DFT results

copper manganese selenide Cu₂MnSe₄ [#74] by r2SCAN -> bulk modulus 67 GPa